We ran r2SCAN on NbNiZn [P6₃/mmc, No. 194] and found that its electron occupation of the 4d subshell per niobium atom is 4.7, its centre of gravity of the occupied Nb 4d states with respect to the Fermi energy is -2.67 eV, its electron occupation of the 3d subshell per nickel atom is 8.9, its centre of gravity of the occupied Ni 3d states with respect to the Fermi energy is -2.19 eV, its electron occupation of the 3d subshell per zinc atom is 9.9 and its centre of gravity of the occupied Zn 3d states with respect to the Fermi energy is -7.65 eV.
We ran r2SCAN on La₂Pd₁₂As₇ [P3̄, No. 147] and found that its electron occupation of the 4s subshell per arsenic atom is 1.6, its centre of gravity of the occupied As 4s states with respect to the Fermi energy is -11.93 eV, its electron occupation of the 4p subshell per arsenic atom is 3.5 and its centre of gravity of the occupied As 4p states with respect to the Fermi energy is -4.30 eV.
We ran r2SCAN on Ca₆Pb₂N [Fm3̄m, No. 225] and found that its electron occupation of the 6s subshell per lead atom is 1.8, its centre of gravity of the occupied Pb 6s states with respect to the Fermi energy is -8.09 eV, its electron occupation of the 6p subshell per lead atom is 4.4, its centre of gravity of the occupied Pb 6p states with respect to the Fermi energy is -1.22 eV, its electron occupation of the 2p subshell per nitrogen atom is 4.9 and its centre of gravity of the occupied N 2p states with respect to the Fermi energy is -2.82 eV.
We ran r2SCAN+rVV10 on CaBi [P6₃/mmc, No. 194] and found that its electron occupation of the 6s subshell per bismuth atom is 1.8, its centre of gravity of the occupied Bi 6s states with respect to the Fermi energy is -10.33 eV, its electron occupation of the 6p subshell per bismuth atom is 4.4 and its centre of gravity of the occupied Bi 6p states with respect to the Fermi energy is -1.73 eV.
When Tb10B2Br15 [P-1] is calculated with r2SCAN+rVV10, the electron occupation of the 5d subshell per terbium atom is 1.9, the centre of gravity of the occupied Tb 5d states with respect to the Fermi energy is -3.20 eV, the electron occupation of the 2p subshell per boron atom is 2.6, the centre of gravity of the occupied B 2p states with respect to the Fermi energy is -1.61 eV, the electron occupation of the 4p subshell per bromine atom is 5.3 and the centre of gravity of the occupied Br 4p states with respect to the Fermi energy is -5.28 eV.
We ran r2SCAN on RhIn₃ [P4₂/mnm, No. 136] and found that its electron occupation of the 4d subshell per rhodium atom is 8.5, its centre of gravity of the occupied Rh 4d states with respect to the Fermi energy is -3.00 eV, its electron occupation of the 5s subshell per indium atom is 1.1, its centre of gravity of the occupied In 5s states with respect to the Fermi energy is -5.95 eV, its electron occupation of the 5p subshell per indium atom is 1.9 and its centre of gravity of the occupied In 5p states with respect to the Fermi energy is -3.69 eV.
We ran r2SCAN+rVV10 on BiGaAlSe₄ [P4/nnc, No. 126] and found that its electron occupation of the 6s subshell per bismuth atom is 2.0, its centroid of the occupied Bi 6s PDOS (E_VBM = 0) is -9.74 eV, its electron occupation of the 6p subshell per bismuth atom is 2.5, its centroid of the occupied Bi 6p PDOS (E_VBM = 0) is -2.31 eV, its electron occupation of the 4s subshell per gallium atom is 1.0 and its centroid of the occupied Ga 4s PDOS (E_VBM = 0) is -6.74 eV.
When Sc₂Rh₅SnGe₂ [P4/mbm, No. 127] is calculated with r2SCAN, the electron occupation of the 5p subshell per tin atom is 2.7, the centre of gravity of the occupied Sn 5p states with respect to the Fermi energy is -3.88 eV, the electron occupation of the 4s subshell per germanium atom is 1.3, the centre of gravity of the occupied Ge 4s states with respect to the Fermi energy is -10.26 eV, the electron occupation of the 4p subshell per germanium atom is 2.8 and the centre of gravity of the occupied Ge 4p states with respect to the Fermi energy is -4.69 eV.
We ran r2SCAN on NaGa4 [I4/mmm] and found that its electron occupation of the 4s subshell per gallium atom is 1.1, its centre of gravity of the occupied Ga 4s states with respect to the Fermi energy is -6.47 eV, its electron occupation of the 4p subshell per gallium atom is 2.1 and its centre of gravity of the occupied Ga 4p states with respect to the Fermi energy is -3.48 eV.
We ran r2SCAN+rVV10 on K₅AgI₄ [I4/mmm, No. 139] and found that its electron occupation of the 3p subshell per potassium atom is 6.0, its centroid of the occupied K 3p PDOS (E_VBM = 0) is -14.10 eV, its electron occupation of the 4d subshell per silver atom is 10, its centroid of the occupied Ag 4d PDOS (E_VBM = 0) is -2.93 eV, its electron occupation of the 5p subshell per iodine atom is 5.7 and its centroid of the occupied I 5p PDOS (E_VBM = 0) is -2.45 eV.
When EuTiV₂O₈ [C2, No. 5] is calculated with r2SCAN, the electron occupation of the 5d subshell per europium atom is 0.8, the centre of gravity of the occupied Eu 5d states with respect to the Fermi energy is -5.55 eV, the electron occupation of the 4f subshell per europium atom is 6.6, the centre of gravity of the occupied Eu 4f states with respect to the Fermi energy is -0.37 eV, the electron occupation of the 3d subshell per titanium atom is 1.9 and the centre of gravity of the occupied Ti 3d states with respect to the Fermi energy is -6.13 eV.
We ran r2SCAN on Ti₃Ir₂Au₃ [P6̄2m, No. 189] and found that its electron occupation of the 3d subshell per titanium atom is 2.9, its centre of gravity of the occupied Ti 3d states with respect to the Fermi energy is -2.48 eV, its electron occupation of the 5d subshell per iridium atom is 8.0, its centre of gravity of the occupied Ir 5d states with respect to the Fermi energy is -3.39 eV, its electron occupation of the 5d subshell per gold atom is 9.6 and its centre of gravity of the occupied Au 5d states with respect to the Fermi energy is -4.99 eV.
When Ti₂Se₃ [R3̄, No. 148] is calculated with r2SCAN, the electron occupation of the 3d subshell per titanium atom is 2.8, the centre of gravity of the occupied Ti 3d states with respect to the Fermi energy is -2.73 eV, the electron occupation of the 4p subshell per selenium atom is 4.6 and the centre of gravity of the occupied Se 4p states with respect to the Fermi energy is -3.85 eV.
We ran r2SCAN on SrHfGe2O7 [C2] and found that its electron occupation of the 2p subshell per oxygen atom is 5.1 and its centroid of the occupied O 2p PDOS (E_VBM = 0) is -1.99 eV.
We ran r2SCAN on MgAu₄ [Imma, No. 74] and found that its electron occupation of the 5d subshell per gold atom is 9.8 and its centre of gravity of the occupied Au 5d states with respect to the Fermi energy is -4.58 eV.
When SrCaSi [Pnma, No. 62] is calculated with r2SCAN, the electron occupation of the 3p subshell per silicon atom is 4.4 and the centroid of the occupied Si 3p PDOS (E_VBM = 0) is -0.88 eV.
When HfCrGa₅ [P4/mmm, No. 123] is calculated with r2SCAN, the electron occupation of the 4p subshell per gallium atom is 2.0 and the centre of gravity of the occupied Ga 4p states with respect to the Fermi energy is -3.98 eV.
We ran r2SCAN on YAgSn₂ [P4/mmm, No. 123] and found that its electron occupation of the 5p subshell per tin atom is 2.7 and its centre of gravity of the occupied Sn 5p states with respect to the Fermi energy is -2.95 eV.
We ran r2SCAN+U on Li₄LaCu₃F₁₂ [Im3̄, No. 204] and found that its electron occupation of the 5d subshell per lanthanum atom is 0.9, its centre of gravity of the occupied La 5d states with respect to the Fermi energy is -6.49 eV, its electron occupation of the 4f subshell per lanthanum atom is 0.2, its centre of gravity of the occupied La 4f states with respect to the Fermi energy is -5.67 eV, its electron occupation of the 3d subshell per copper atom is 9.6 and its centre of gravity of the occupied Cu 3d states with respect to the Fermi energy is -4.09 eV.
When Co₄InAs₃ [Imm2, No. 44] is calculated with r2SCAN, the electron occupation of the 3d subshell per cobalt atom is 8.0, the centre of gravity of the occupied Co 3d states with respect to the Fermi energy is -1.89 eV, the electron occupation of the 5s subshell per indium atom is 1.3, the centre of gravity of the occupied In 5s states with respect to the Fermi energy is -5.78 eV, the electron occupation of the 5p subshell per indium atom is 2.0 and the electron occupation of the 4s subshell per arsenic atom is 1.6.
When Sr2Au5Ge3 [Ibam] is calculated with r2SCAN, the electron occupation of the 5d subshell per gold atom is 9.7, the centre of gravity of the occupied Au 5d states with respect to the Fermi energy is -4.88 eV, the electron occupation of the 4s subshell per germanium atom is 1.7, the centre of gravity of the occupied Ge 4s states with respect to the Fermi energy is -8.66 eV, the electron occupation of the 4p subshell per germanium atom is 3.3 and the centre of gravity of the occupied Ge 4p states with respect to the Fermi energy is -3.30 eV.
We ran r2SCAN+rVV10 on Tl2AuAsS4 [P21/m] and found that its electron occupation of the 6s subshell per thallium atom is 1.9, its centroid of the occupied Tl 6s PDOS (E_VBM = 0) is -3.94 eV, its electron occupation of the 6p subshell per thallium atom is 0.9, its electron occupation of the 5d subshell per gold atom is 9.5, its centroid of the occupied Au 5d PDOS (E_VBM = 0) is -3.20 eV and its electron occupation of the 4s subshell per arsenic atom is 1.4.
When TaNi₃S₄ [P4̄3m, No. 215] is calculated with r2SCAN, the electron occupation of the 3d subshell per nickel atom is 8.7, the centre of gravity of the occupied Ni 3d states with respect to the Fermi energy is -1.86 eV, the electron occupation of the 5d subshell per tantalum atom is 4.2, the electron occupation of the 3p subshell per sulfur atom is 4.5 and the centre of gravity of the occupied S 3p states with respect to the Fermi energy is -4.28 eV.
We ran r2SCAN+U on quadruple perovskite GdCu₃Mn₄O₁₂ and found that its electron occupation of the 3d subshell per manganese atom is 4.8, its centre of gravity of the occupied Mn 3d states with respect to the Fermi energy is -5.00 eV, its electron occupation of the 2p subshell per oxygen atom is 5.0 and its centre of gravity of the occupied O 2p states with respect to the Fermi energy is -4.20 eV.
When SrRhAs₂ [Imm2, No. 44] is calculated with r2SCAN, the electron occupation of the 4d subshell per rhodium atom is 8.2, the centre of gravity of the occupied Rh 4d states with respect to the Fermi energy is -3.39 eV, the electron occupation of the 4s subshell per arsenic atom is 1.7, the centre of gravity of the occupied As 4s states with respect to the Fermi energy is -11.43 eV, the electron occupation of the 4p subshell per arsenic atom is 3.8 and the centre of gravity of the occupied As 4p states with respect to the Fermi energy is -3.54 eV.
We ran r2SCAN on Ag₂PdF₈ [P2₁/c, No. 14] and found that its electron occupation of the 4d subshell per silver atom is 9.3, its centroid of the occupied Ag 4d PDOS (E_VBM = 0) is -2.19 eV, its electron occupation of the 4d subshell per palladium atom is 7.6, its centroid of the occupied Pd 4d PDOS (E_VBM = 0) is -3.88 eV, its electron occupation of the 2p subshell per fluorine atom is 5.5 and its centroid of the occupied F 2p PDOS (E_VBM = 0) is -3.20 eV.
We ran r2SCAN+U+rVV10 on Tl₃MoCl₇ [Cm, No. 8] and found that its electron occupation of the 6s subshell per thallium atom is 1.9, its centroid of the occupied Tl 6s PDOS (E_VBM = 0) is -3.23 eV, its electron occupation of the 6p subshell per thallium atom is 0.8, its electron occupation of the 4d subshell per molybdenum atom is 4.4, its electron occupation of the 3p subshell per chlorine atom is 5.4 and its centroid of the occupied Cl 3p PDOS (E_VBM = 0) is -2.38 eV.
When K₃PaNp₂O₉ [C2, No. 5] is calculated with r2SCAN+U, the electron occupation of the 3p subshell per potassium atom is 6.0, the centroid of the occupied K 3p PDOS (E_VBM = 0) is -12.92 eV, the electron occupation of the 6d subshell per protactinium atom is 1.6, the centroid of the occupied Pa 6d PDOS (E_VBM = 0) is -3.75 eV, the electron occupation of the 5f subshell per protactinium atom is 1.5 and the centroid of the occupied Pa 5f PDOS (E_VBM = 0) is -2.62 eV.
When ScTiCu₄Ga₂ [P4/mmm, No. 123] is calculated with r2SCAN, the electron occupation of the 4s subshell per gallium atom is 1.2, the centre of gravity of the occupied Ga 4s states with respect to the Fermi energy is -7.47 eV, the electron occupation of the 4p subshell per gallium atom is 3.0 and the centre of gravity of the occupied Ga 4p states with respect to the Fermi energy is -3.47 eV.
When Nb₄InC₂N [P6̄m2, No. 187] is calculated with r2SCAN, the electron occupation of the 4d subshell per niobium atom is 3.6, the centre of gravity of the occupied Nb 4d states with respect to the Fermi energy is -3.59 eV, the electron occupation of the 5s subshell per indium atom is 1.1, the centre of gravity of the occupied In 5s states with respect to the Fermi energy is -6.17 eV, the electron occupation of the 5p subshell per indium atom is 2.1 and the centre of gravity of the occupied In 5p states with respect to the Fermi energy is -3.47 eV.
When HfCuGa [P6₃mc, No. 186] is calculated with r2SCAN, the electron occupation of the 4p subshell per gallium atom is 2.8 and the centre of gravity of the occupied Ga 4p states with respect to the Fermi energy is -2.78 eV.
When Ca₂MnAu₄Ga₃ [P4̄m2, No. 115] is calculated with r2SCAN, the electron occupation of the 4p subshell per gallium atom is 2.8 and the centre of gravity of the occupied Ga 4p states with respect to the Fermi energy is -3.10 eV.